Computed values

| crystal | system | method | remark | formation energy of the +1 charge state [eV] | formation energy of the 0 charge state [eV] | formation energy of the -1 charge state [eV] |
|---|---|---|---|---|---|---|
| amorphous Y2O3 | interstitial H, mean over sites, Fermi level at the valence band's top, against H2 molecules | r2SCAN meta-GGA | the same calculation in HSE06 failed its lab check; a learned potential made the glass | -2.39 | 1.51 | 2.89 |